DFT results

According to r²SCAN+rVV10 with HSE06 band edges, interstitial O in PrOBr (P4/nmm) (remark: further charges may be stable; 4f levels left out) has a (2+/0) charge transition level below the CBM of 5.32 eV, a (0/1-) charge transition level above the VBM of 2.86 eV, a (0/1-) charge transition level below the CBM of 2.67 eV, a (1-/2-) charge transition level above the VBM of 3.31 eV and a (1-/2-) charge transition level below the CBM of 2.22 eV.